Formula, Space group, Functional, Lightness in the CIE L*a*b* color space, a*, b* coordinate in CIELAB colour space, C* (CIELAB color)
La2Pd3Ga4Al, P-4m2, r2SCAN meta-GGA, 79, 0.00, 7, 7
Sr2Au2Sn3, Cmcm, r2SCAN meta-GGA, 78, -3, 0.00, 3
YIr3Si2, Imma, r2SCAN meta-GGA, 75, -3, -1, 4
WPd6Cu, P4/mmm, r2SCAN meta-GGA, 85, 2, 2, 3
Ti2In, I4/mmm, r2SCAN meta-GGA, 76, 1, 1, 1
Co2In2Ga, Immm, r2SCAN meta-GGA, 76, 0.00, 3, 3
YRhGa4, Pmma, r2SCAN meta-GGA, 81, 0.00, 0.00, 0.00
ordered Hf0.8Ti0.2Rh, P4/mmm, r2SCAN meta-GGA, 67, 11, 2, 11